First-principles data

Crystal, Space group, Method, Energy per atom referenced to the P21/c structure [meV per atom]
Sr₂GeO₄, Ama2, vdW-DF3-opt2, 55.17